According to r2SCAN meta-GGA, Mn₅Rh in #189 has a unit cell volume of 65.83 Å³, a number of formula units Z of 1 and a volume per atom of 10.97 Å³.
At the BLYP level, GaB₃As₃Bi in #156 shows a conventional cell volume of 152.3 Å³ and a number of formula units Z of 1.
According to HSE06 hybrid DFT, InGaS₂ in #11 has a unit cell volume of 231.3 Å³ and a number of formula units Z of 2.
At the r2SCAN meta-GGA level, Ca₃FeRuO₈ in #160 shows a unit cell volume (hexagonal axes) of 504.0 Å³ and a number of atoms in the cell of 39.
At the DFT (PBEsol) level, Fe2CoNi2 in I4mm shows a conventional cell volume (Z = 2) of 109.2 Å³.
According to r²SCANh, Sr₅Ta₄O₁₅ in #165 has a conventional cell volume (Z = 2) of 637.0 Å³.
According to PET-OMAD-S+D3(BJ) (machine-learned potential), In₄GaAs₅ in #8 has a volume of the unit cell of 526.3 Å³ and a number of formula units Z of 2.
At the WC level, PdAuSb4 in P4/mmm shows a unit cell volume (6 atoms) of 147.9 Å³.
At the r²SCAN+rVV10 level, RbAuTe in #194 shows a unit cell volume of 196.7 Å³ and a number of formula units Z of 2.
According to r²SCAN+U+rVV10, NiSO4·H2O in C2/c has a unit cell volume of 337.0 Å³ and a number of formula units Z of 4.
At the SevenNet-l3i5 (machine-learned potential) level, Ca₅OTe₄ in #139 shows a volume of the unit cell of 595.5 Å³, a number of atoms in the cell of 20 and a volume per atom of 29.77 Å³.
At the HSE06+D3(BJ) level, C₄H₈N₂OS in #14 shows a volume of the conventional unit cell of 624.2 Å³ and a number of formula units Z of 4.
According to r2SCAN meta-GGA, CaAgSb in #62 has a unit cell volume of 299.6 Å³ and a number of atoms in the cell of 12.
According to MACE-MPA-0 (machine-learned potential), Pt₄Ni in #87 has a volume of the conventional unit cell (10 atoms) of 148.8 Å³.
At the HISS level, CoNi₄Au₃ in #65 (remark: doubtful: the cell isn't fully relaxed) shows a unit-cell volume (Z = 2) of 230.8 Å³.
At the MACE-MPA-0 (machine-learned potential) level, TiNiGe in P4/nmm shows a volume of the unit cell (Z = 2) of 84.97 Å³.
At the HISS level, MgYAu₂ in #225 shows a unit cell volume of 331.7 Å³ and a number of atoms in the cell of 16.
According to DFT (PBE), MgCN₂ in #166 has a cell volume V (hexagonal axes) of 134.2 Å³ and a number of atoms in the cell of 12.
At the r2SCAN meta-GGA level, MoGa in #129 shows a unit-cell volume of 60.96 Å³ and a number of atoms in the cell of 4.
At the PET-OMAD-S (machine-learned potential) level, HfPd₂Pt in #123 shows a volume of the conventional unit cell (4 atoms) of 62.23 Å³.
At the DFT (PBE) level, perovskite KNiF₃ shows a volume of the conventional unit cell (5 atoms) of 66.90 Å³ and a volume per atom of 13.38 Å³.
According to r²SCAN+U, BaCo₄TiO₇ in #216 has a unit cell volume (Z = 4) of 641.7 Å³.
At the DFT (PBEsol) level, Cs₂PbCl₄Br₂ in #139 shows a volume of the conventional unit cell of 593.3 Å³, a number of atoms in the cell of 18 and a volume per atom of 32.96 Å³.
At the r2SCAN meta-GGA level, Hf₃ZrO₈ in #21 shows a unit cell volume of 335.0 Å³ and a number of formula units Z of 2.
According to r²SCAN+rVV10, AlPSe in #11 has a volume of the unit cell (6 atoms) of 149.9 Å³.
According to r2SCAN meta-GGA, TiTa₄Mo in #12 has a cell volume of 209.0 Å³, a number of formula units Z of 2 and a volume per atom of 17.41 Å³.
At the r2SCAN meta-GGA level, CuFe₂Ge₂N₅ in #5 shows a unit cell volume of 223.6 Å³ and a number of formula units Z of 2.
According to HSE06 hybrid DFT, Sc₂Ti₂BiSb in #107 has a unit cell volume (12 atoms) of 255.9 Å³ and a volume per atom of 21.33 Å³.
At the DFT (PBEsol) level, Ca₂F₃Cl in #160 shows a unit cell volume (hexagonal axes, 18 atoms) of 297.4 Å³.
According to PBEsol0, Na₂Ga₂S₂TeSe in #6 has a cell volume of 214.4 Å³ and a number of formula units Z of 1.
At the DFT (PBE) level, ordered Ba₀.₅Sr₀.₅Ge in #59 shows a unit cell volume of 251.1 Å³ and a number of atoms in the cell of 8.
At the HSE12 level, Ni₃AuIn₄ in #229 shows a unit-cell volume (16 atoms) of 260.6 Å³.